Th2Tl(110) surface [I4/mcm], top layer 2 Th, then Th and, on the other side, top layer Th, then 2 Tl / r²SCAN / mean surface energy: 1.25 J/m² / mean tensile surface stress averaged over directions: 1.2 N/m
ZrCu4Ag(111) surface [F-43m], top layer Ag, then Cu and, on the other side, top layer 3 Cu, then Zr / r²SCAN / mean surface energy: 1.76 J/m² / mean tensile surface stress averaged over directions: 1.3 N/m